r2SCAN+rVV10 gives Co2Si(100) [Pnma] deposited on NbC(100) [Fm-3m] an ideal work of separation of 4.25 J m⁻², a shortest interfacial contact distance of 1.81 Å and a contact potential difference of 0.422 eV.
r2SCAN+rVV10 gives Ca2Ge(100) [Pnma] deposited on MgO(100) [Fm-3m] an ideal work of separation of 0.510 J m⁻², a shortest interfacial contact distance of 2.36 Å and a dipole potential step across the interface of 0.598 eV.